Calculated properties

With r²SCAN, we obtain for intermetallic Y$_{2}$Ir$_{3}$PdGa$_{4}$ in P-4m2 a width of hyperbolic range of 0.00 eV and a mean interband ε2 from 800 to 2500 nm of 39.

With r2SCAN+rVV10, we obtain for strontium antimonide (SrSb) in P6$_{3}$/mmc a width of hyperbolic range of 1.47 eV and a mean interband ε2 from 800 to 2500 nm of 0.06.

With r²SCAN, we obtain for magnesium zirconium tin carbide (MgZr$_{4}$SnC$_{2}$) in P-6m2 a width of hyperbolic range of 0.00 eV and a mean interband ε2 from 800 to 2500 nm of 30.

With r²SCAN, we obtain for SrSc2Pt3 in P4/mmm a width of hyperbolic range of 0.00 eV and a mean interband ε2 from 800 to 2500 nm of 21.

With r²SCAN, we obtain for Ni3P in Cmcm a width of hyperbolic range of 0.00 eV and a mean interband ε2 from 800 to 2500 nm of 38.

With r²SCAN, we obtain for strontium palladium arsenide (SrPdAs$_{2}$) in Cmcm a width of hyperbolic range of 0.00 eV and a mean interband ε2 from 800 to 2500 nm of 29.

With r²SCAN, we obtain for intermetallic BaAu$_{2}$Zn$_{2}$In in P-3m1 a width of hyperbolic range of 1.23 eV and a mean interband ε2 from 800 to 2500 nm of 22.

Calculations on Y5PtAu2 in Pbam with r²SCAN yield a width of hyperbolic range of 0.00 eV and a mean interband ε2 from 800 to 2500 nm of 36.

Calculations on intermetallic Yb$_{2}$Pt$_{2}$Pb in P4/mbm with r²SCAN yield a width of hyperbolic range of 0.00 eV and a mean interband ε2 from 800 to 2500 nm of 51.

With r2SCAN+rVV10, we obtain for MgXe2 in P4/nmm a width of hyperbolic range of 2.00 eV and a mean interband ε2 from 800 to 2500 nm of 9.5.

With r²SCAN, we obtain for intermetallic Y$_{6}$Ru$_{5}$Zn in Immm a width of hyperbolic range of 0.00 eV and a mean interband ε2 from 800 to 2500 nm of 38.

Calculations on intermetallic Y$_{2}$CuGa$_{2}$ in P4/mbm with r²SCAN yield a width of hyperbolic range of 0.00 eV and a mean interband ε2 from 800 to 2500 nm of 34.

Calculations on intermetallic Ca$_{2}$Pt$_{3}$GaAl$_{4}$ in P-4m2 with r²SCAN yield a width of hyperbolic range of 0.00 eV and a mean interband ε2 from 800 to 2500 nm of 37.

Calculations on intermetallic Mg$_{4}$PdCu$_{2}$ in R-3m with r²SCAN yield a width of hyperbolic range of 0.00 eV and a mean interband ε2 from 800 to 2500 nm of 39.

Calculations on intermetallic Ni$_{3}$Cu$_{2}$Ga$_{8}$ in Cmmm with r²SCAN yield a width of hyperbolic range of 0.00 eV and a mean interband ε2 from 800 to 2500 nm of 42.

With r²SCAN, we obtain for cobalt zinc gallium boride (Co$_{5}$Zn$_{2}$GaB$_{2}$) in P4/mbm a width of hyperbolic range of 0.00 eV and a mean interband ε2 from 800 to 2500 nm of 30.

Calculations on intermetallic FeNi$_{2}$Cu in P4/mmm with r²SCAN yield a width of hyperbolic range of 0.00 eV and a mean interband ε2 from 800 to 2500 nm of 30.

Calculations on intermetallic MgAl$_{5}$ in P-6m2 with r²SCAN yield a width of hyperbolic range of 0.00 eV and a mean interband ε2 from 800 to 2500 nm of 103.

With r²SCAN, we obtain for niobium vanadium germanide (Nb$_{2}$V$_{3}$Ge) in R-3m a width of hyperbolic range of 0.00 eV and a mean interband ε2 from 800 to 2500 nm of 50.

Calculations on magnesium palladium antimonide (Mg$_{2}$Pd$_{5}$Sb$_{2}$) in P4/mmm with r²SCAN yield a width of hyperbolic range of 0.00 eV and a mean interband ε2 from 800 to 2500 nm of 48.